ordered Ga0.75Al0.25Sb [#215]
functional: PET-OMAD-S (machine-learned potential)
volume of the unit cell (8 atoms): 229.4 Å³

Sc3AgBe3Si2 [P-62m]
functional: r2SCAN
volume of the unit cell: 136.3 Å³
number of atoms in the cell: 9

K5AuO2Te [#123]
functional: r2SCAN
volume of the unit cell: 267.3 Å³
number of atoms in the cell: 9

LaY3O8 [#8]
functional: AM05
volume of the unit cell: 317.2 Å³
number of formula units Z: 2

SnGe2SiO8 [Cmmm]
functional: SCAN
volume of the unit cell: 230.5 Å³
number of formula units Z: 2
volume per atom: 9.602 Å³

CsNaAsH [#156]
functional: LDA
volume of the unit cell (Z = 1): 104.4 Å³
volume per atom: 26.10 Å³

Ta3MoN4 [#187]
functional: HISS+SOC
volume of the unit cell (8 atoms): 82.98 Å³
volume per atom: 10.37 Å³

inverse perovskite Ca3PbO
functional: AM05
volume of the unit cell: 112.1 Å³
number of formula units Z: 1